Nb2VFe (No. 123) was studied in r2SCAN meta-GGA (remark: metallic, and in good metals electrons carry most of the heat), where its θD equals 364 K and its κL,min equals 1.0 W/mK.
chalcopyrite ZnSnAs2 (No. 122) was studied in r2SCANh, where its θD equals 292 K. Experiment gives it a Debye temperature of 271 K (from data near 4 K, thermal conductivity).